DFT results

VLaON₂ (space group P1); r2SCAN; energy above the hull (EAH) 20 meV/atom; cohesion energy 6.21 eV atom⁻¹; density 6.44 g/cm3
V2MoC3 (space group P-6m2); r2SCAN; bulk elastic modulus 329 GPa
InMnLaSe₃ (space group Cmcm); HSE06; calculated direct band gap 2.05 eV
TiCl₃, 2D sheet; WC; N(E) within ~0.2 eV of EF 0.886 states/eV per atom; spin polarization P close to the Fermi level 100 %; largest local spin magnetic moment μ_spin 0.774 Bohr magnetons
glassy silicon magnesium tantalum titanium oxide (Si₀.₅₅Mg₀.₂₅Ta₀.₁₁Ti₀.₀₉O₁.₈₀₅); a learned potential; density 3.162 g/cm3; total atomic number density 71.524 atoms/nm³; cation coordination number (average) 4.428
Bi₂La₄O₉ (space group P1), N-for-O substitution, 1a site (0.82, 0.83, 0.17), most favorable growth conditions for the defect; r²SCAN with HSE06 band edges; E_form at the VBM (q = +3) 0.90 eV; E_form at the VBM (q = +2) 0.95 eV; E_form at the VBM (q = 0) 3.81 eV; E_form at the VBM (q = -1) 5.01 eV
Al₈YCa₃ (space group R3m); r2SCAN (remark: metallic, and in good metals electrons carry most of the heat); B/G 1.31; longitudinal sound velocity 6.91 km/s; transverse speed of sound 4.25 km/s; Debye-averaged speed of sound 4.69 km/s; ΘD 507 K; minimum phonon thermal conductivity 1.1 W m-1 K-1
Mg3Hf2ZrN6 (space group C2/m), (111) surface, ending in MgHfN2 over MgZrN2; r2SCAN; E_surf 2.02 J m⁻²
Hf(10-10)/Cu(100) junction; r²SCAN+rVV10; work of separation W_sep 3.68 J m⁻²; shortest interatomic distance across the interface 2.54 angstrom; work function difference (Hf minus Cu) -0.666 eV
C22H18Br4O4 (space group C2/m); r²SCAN+rVV10; energy separation between the two highest valence bands 1.03 eV
ZnMg₁₆Sr₂ (space group R3m); r2SCAN; average atomic basin volume of strontium from Bader analysis 23.5 Å³; average atomic basin volume of magnesium from Bader analysis 17.6 Å³; average atomic basin volume of zinc from Bader analysis 37.0 Å³
CrLi₅F₈ (space group Cmmm); HSE06; calculated electronic band gap 6.06 eV